DFT results

Calculations on NaZn2ScS4 [P-3m1] with HSE06 yield a theoretical smallest direct gap of 3.44 eV.

With HSE06, we obtain for Na4TeO5 [P-1] a theoretical smallest direct gap of 4.17 eV.

With r²SCAN, we obtain for K2AuSb [Cmcm] a theoretical smallest direct gap of 1.31 eV.

With HSEsol, we obtain for CuCdBS3 [Cm] a theoretical smallest direct gap of 2.74 eV and a crystal density of 4.62 g/cm³.

With HSE06, we obtain for Hg2Mo2O7 [P-1] a theoretical smallest direct gap of 3.29 eV.

With HSE06, we obtain for PdCl2 [C2/m] a theoretical smallest direct gap of 2.67 eV.

With HSEsol, we obtain for AlP [Cmc21] a theoretical smallest direct gap of 2.68 eV and a crystal density of 2.31 g/cm³. In the lab, AlP (sphalerite, F-43m) shows a density of 2.36 g/cm³ (X-ray density). In the lab, AlP (zincblende, F-43m) shows a smallest direct gap of 3.63 eV (at zone centre, extrapolated to 0 K).

With HSE06, we obtain for KSrBi [Pnma] a theoretical smallest direct gap of 1.28 eV.